DFT results

GeNTe (C2/m), (001) face, N termination above N, from the bulk band edges
functional: r²SCAN+rVV10
surface electron affinity: 3.60 eV

Sc6MnP2 (P-62m)
functional: DFT-r2SCAN
mean interband ε2 from 800 to 2500 nm: 30

K4Br3Cl (Cmmm)
functional: r²SCAN+rVV10
mean Bader basin volume (K): 21.8 Å³
mean Bader basin volume (Br): 47.2 Å³
mean Bader basin volume (Cl): 41.4 Å³

Ca2In3 (Fdd2)
functional: DFT-r2SCAN
interband ε2 (0.5 eV): 70
interband ε2 (0.75 eV): 49
interband ε2 (1 eV): 45
interband ε2 (1.25 eV): 39
interband ε2 (1.5 eV): 33
interband ε2 (2 eV): 19

MgMn6As4 (P-6m2)
functional: DFT-r2SCAN
shear modulus: 39.1 GPa
Young's modulus: 97.8 GPa
Poisson ratio: 0.25
density: 6.00 g/cm³
hydrostatic bulk modulus: 65.7 GPa
universal anisotropy index: 0.42

MgTe (R-3m), +2% [11-20] uniaxial strain
functional: rVV10
lowest optical phonon at the zone centre (negative if imaginary): 57.36 cm⁻¹

Nb3O5 (Cc)
functional: DFT-HSE06
calculated band gap: 0.74 eV

La3Ru4Ge4 (I-43m)
functional: DFT-r2SCAN
remark: metallic, and in good metals electrons carry most of the heat
bulk over shear modulus: 2.94
longitudinal sound speed: 4.79 km/s
transverse sound speed: 2.31 km/s
mean sound speed: 2.60 km/s
Debye temperature: 283 K
minimum lattice thermal conductivity: 0.70 W/(m K)

RuC4O4 (Ibam), N_O, Wyckoff position 8j (0.09, 0.4, 0), chemical potential limit giving the lowest defect formation energy
functional: r²SCAN+rVV10 with HSE06 band edges
remark: further charges may be stable
formation energy with Fermi level at valence band top (charge 0): 1.76 eV
formation energy with Fermi level at valence band top (charge -1): 2.76 eV

UFeGeN (P4/nmm)
functional: DFT-r2SCAN
permittivity at 633 nm (ε1): 6.3
permittivity at 633 nm (ε2): 15

K3Pu(BO3)2 (C2/m)
functional: r²SCAN shifted to the HSE06 gap
refractive index at long wavelengths: 1.66
electronic permittivity: 2.75
refractive index at 589 nm: 1.68
birefringence at long wavelengths: 0.042
birefringence at 589 nm: 0.047
Abbe number: 35

LaMg3Co8 (R3m)
functional: DFT-r2SCAN
states at the Fermi level: 0.80 per eV per atom

Ba3Sr4Mg (P4/mmm)
functional: DFT-r2SCAN
site moments (Mg): -0.08 μB

CsTa26Nb4S4 (I4/mmm)
functional: DFT-r2SCAN
calculated band gap: 0.00 eV

zeta-V2O5 (C2/m), calculated at 300 K
functional: DFT-r2SCAN
median speed (heat carriers along the worst direction): 2.2 km/s
median lifetime (heat carriers along the worst direction): 16 ps

Ti4Pt2Zn5 (P2/m)
functional: DFT-r2SCAN
nearest neighbours (Zn–Zn): 2.52 Å
nearest neighbours (Pt–Zn): 2.59 Å
nearest neighbours (Ti–Pt): 2.67 Å